Simulation summary

With ωB97X, we obtain for Zn2CdHgS3Se (Amm2) (+1.5% biaxial strain in the (100) plane) a theoretical energy gap of 5.87 eV.